Computed values

MACE-MPA-0 (machine-learned potential) run on C3NbTaV (I4mm, tetragonal) finished: minimum optical phonon frequency ω_min at the Γ point (imaginary modes negative) = 126.5 1/cm
PBEsol run on Mg3S2 (R32, rhombohedral) finished: minimum optical phonon frequency ω_min at the Γ point (imaginary modes negative) = 41.21 1/cm
r2SCAN run on AlB2-type B2Mg finished: minimum optical phonon frequency ω_min at the Γ point (imaginary modes negative) = 343.6 1/cm, phonon-limited basal-plane resistivity at 300 K = 6.636 μΩ-cm, ρc (phonon-limited, 300 K) = 6.190 μΩ-cm, e-ph coupling constant = 0.683, conduction-electron mean free path at 300 K = 18.51 nm; vs observed: resistivity = 8 μΩ cm (AlB2 type, 273 K), resistivity = 10 μΩ cm (AlB2 type, 300 K, clean sample), electron–phonon coupling constant = 0.9 (by McMillan's formula, from measured Tc and average phonon energy, mu* = 0.1 assumed)
MACE-MPA-0 (machine-learned potential) run on β-Sn, at 3 GPa finished: minimum optical phonon frequency ω_min at the Γ point (imaginary modes negative) = 50.74 1/cm
SevenNet-l3i5 (machine-learned potential) run on InLiS2 (P3m1, trigonal) finished: minimum optical phonon frequency ω_min at the Γ point (imaginary modes negative) = -27.52 1/cm
GFN1-xTB (tight binding) run on α-Ti, -3.6% biaxial strain in the (0001) plane finished: minimum optical phonon frequency ω_min at the Γ point (imaginary modes negative) = 145.7 1/cm
LDA run on C (Fd-3m, cubic), -3% uniaxial strain along [001], other dimensions held finished: minimum optical phonon frequency ω_min at the Γ point (imaginary modes negative) = 1359 1/cm
rigid-ion Morse (force field) run on O4SiTi (I-4m2, tetragonal) finished: minimum optical phonon frequency ω_min at the Γ point (imaginary modes negative) = 249.5 1/cm
PBEsol run on GeMoSiW (P3m1, trigonal) finished: minimum optical phonon frequency ω_min at the Γ point (imaginary modes negative) = 162.4 1/cm, phonon-limited basal-plane resistivity at 300 K = 22.29 μΩ-cm, ρc (phonon-limited, 300 K) = 10.92 μΩ-cm, e-ph coupling constant = 0.218, conduction-electron mean free path at 300 K = 12.45 nm
PET-OMAD-S+D3(BJ) (machine-learned potential) run on W4S3Se4Te (Cm) finished: minimum optical phonon frequency ω_min at the Γ point (imaginary modes negative) = 27.48 1/cm
PBEsol run on rutile O2Sn, -4.5% biaxial strain in the (001) plane finished: minimum optical phonon frequency ω_min at the Γ point (imaginary modes negative) = 35.90 1/cm, κl,avg (300 K) = 24.27 W/m·K, phonon thermal conductivity κph in the plane normal to c at 300 K = 22.70 W/m·K, average κL at 300 K (isotopically pure) = 24.96 W/m·K; vs observed: unstrained O2Sn (P42/mnm): thermal conductivity = 30.3 W/(m K) (ceramic, 311 K, 98% O2Sn, bulk density 6.62 g/cm3); unstrained O2Sn (rutile, P42/mnm): thermal conductivity = 55 W/(m K) (in the basal plane)
PBE+D3(BJ) run on IOY (P4/nmm, tetragonal), on the lattice of BiOI finished: minimum optical phonon frequency ω_min at the Γ point (imaginary modes negative) = 47.35 1/cm, average electronic part of the relative permittivity = 4.793, polarization-averaged long-wavelength refractive index = 2.189, double refraction (ne − no) = -0.209
MEAM (force field) run on B2 CuPd (Pm-3m, cubic), -2% uniaxial strain along [110] finished: minimum optical phonon frequency ω_min at the Γ point (imaginary modes negative) = 169.0 1/cm
PBEsol run on CSi (P3m1, trigonal), +2% uniaxial strain along [1-100] finished: minimum optical phonon frequency ω_min at the Γ point (imaginary modes negative) = 172.4 1/cm, κl,avg (300 K) = 268.5 W/m·K, phonon thermal conductivity κph in the plane normal to c at 300 K = 306.7 W/m·K, lattice thermal conductivity in the c direction at 300 K = 191.9 W/m·K, average κL at 300 K (isotopically pure) = 298.9 W/m·K; vs observed: CSi (6H, P63mc): thermal conductivity = 4.9 W/(cm K) (293 K, doping 1e17 cm-3); unstrained CSi (4H, P63mc): thermal conductivity = 345 W/(m K) (single crystal, along c, 300 K, semi-insulating); unstrained CSi (6H, P63mc): thermal conductivity = 490 W/(m K) (single crystal, in the basal plane, 300 K, high purity)
PBEsol run on CuInSe2 (R-3m, rhombohedral) finished: minimum optical phonon frequency ω_min at the Γ point (imaginary modes negative) = 62.97 1/cm
PET-OMat-S (machine-learned potential) run on Na3As-type Li3P, +1% biaxial strain in the (0001) plane finished: minimum optical phonon frequency ω_min at the Γ point (imaginary modes negative) = 120.6 1/cm
EAM (force field) run on D03 AlCu3, +0.8% biaxial strain in the (001) plane finished: minimum optical phonon frequency ω_min at the Γ point (imaginary modes negative) = 212.5 1/cm
PBEsol run on fluorite-type H2Ti, at 1.5 GPa finished: minimum optical phonon frequency ω_min at the Γ point (imaginary modes negative) = 1177 1/cm
vdW-DF-cx run on AgCo2 (P-3m1, trigonal) finished: minimum optical phonon frequency ω_min at the Γ point (imaginary modes negative) = 79.05 1/cm
PBEsol run on hexagonal B2Hf finished: minimum optical phonon frequency ω_min at the Γ point (imaginary modes negative) = 450.8 1/cm, phonon-limited basal-plane resistivity at 300 K = 4.401 μΩ-cm, e-ph coupling constant = 0.122, conduction-electron mean free path at 300 K = 49.19 nm; vs observed: resistivity = 8.8 μΩ cm (293 K)
PBEsol run on N2SiTa (P3m1, trigonal) finished: minimum optical phonon frequency ω_min at the Γ point (imaginary modes negative) = 189.0 1/cm
PBEsol run on ordered Mg0.5Zn0.5Se (R-3m, rhombohedral) finished: minimum optical phonon frequency ω_min at the Γ point (imaginary modes negative) = 56.10 1/cm
PBEsol run on hexagonal diamond Si (P63/mmc, hexagonal), +0.75% shear strain between [1-100] and [11-20] finished: minimum optical phonon frequency ω_min at the Γ point (imaginary modes negative) = 93.65 1/cm, κl,avg (300 K) = 96.50 W/m·K, phonon thermal conductivity κph in the plane normal to c at 300 K = 103.8 W/m·K, lattice thermal conductivity in the c direction at 300 K = 81.99 W/m·K, average κL at 300 K (isotopically pure) = 101.0 W/m·K; vs observed: unstrained Si (diamond, Fd-3m): thermal conductivity = 149 W/(m K) (298 K), thermal conductivity = 1.5 W/(cm K), or 150 W/(m K), thermal conductivity = 1.48 W/(cm K) (300 K)
PBEsol run on KLiTe (P4/nmm), at 2 GPa finished: minimum optical phonon frequency ω_min at the Γ point (imaginary modes negative) = 69.55 1/cm, κl,avg (300 K) = 3.795 W/m·K, phonon thermal conductivity κph in the plane normal to c at 300 K = 4.591 W/m·K, lattice thermal conductivity in the c direction at 300 K = 2.203 W/m·K, average κL at 300 K (isotopically pure) = 4.010 W/m·K